lithium manganese chloride (LiMn2Cl6) in #43 by r2SCAN+U => magnetic moment per formula unit 9.0 μB
barium copper manganese telluride (BaCuMnTe3) in #63 by r2SCAN+rVV10 => net moment per formula unit 4.07 μB
cesium yttrium iodide (Cs3Y2I9) in #15 by r2SCAN meta-GGA => net magnetic moment per formula unit 0.00 μB
strontium nickel oxide (SrNiO2) in #63 by r2SCAN+U => magnetic moment 0.00 μB/formula unit